{"compound": "non-crystalline zirconium-silicon-oxygen (16.7 at.% Zr, 16.7 at.% Si and 66.7 at.% O)", "system": "carbon on the oxygen site (C_O), mean of the individual site values", "method": "HSE06", "remark": "this method missed its lab check; a learned potential made the glass", "vertical charge transition level above the VBM, charge -2 to -1 [eV]": 2.67, "E_CBM − ε_vert(-2→-1) [eV]": 2.90}
{"compound": "non-crystalline titanium-oxygen (33.3 at.% Ti and 66.7 at.% O)", "system": "bismuth on the titanium site (Bi_Ti), mean of the individual site values", "method": "HSE06", "remark": "this method missed its lab check; a learned potential made the glass", "vertical charge transition level above the VBM, charge +1 to 0 [eV]": 3.42, "E_CBM − ε_vert(+1→0) [eV]": 0.82, "vertical charge transition level above the VBM, charge 0 to +1 [eV]": 0.99, "E_CBM − ε_vert(0→+1) [eV]": 3.25, "vertical charge transition level above the VBM, charge 0 to -1 [eV]": 2.77, "E_CBM − ε_vert(0→-1) [eV]": 1.47}
{"compound": "non-crystalline niobium-oxygen (28.6 at.% Nb and 71.4 at.% O)", "system": "bismuth on the niobium site (Bi_Nb), mean of the individual site values", "method": "HSE06", "remark": "this method missed its lab check; a learned potential made the glass; only 1 of 6 sites gave a value", "vertical charge transition level above the VBM, charge 0 to +1 [eV]": -0.09, "E_CBM − ε_vert(0→+1) [eV]": 4.43, "vertical charge transition level above the VBM, charge 0 to -1 [eV]": 3.95, "E_CBM − ε_vert(0→-1) [eV]": 0.30}
{"compound": "non-crystalline aluminum-nitrogen (50 at.% Al and 50 at.% N)", "system": "tellurium on the aluminum site (Te_Al), mean of the individual site values", "method": "HSE06", "remark": "this method missed its lab check in oxides; a learned potential made the glass; only 3 of 6 sites gave a value", "vertical charge transition level above the VBM, charge +1 to +2 [eV]": -0.27, "E_CBM − ε_vert(+1→+2) [eV]": 3.72}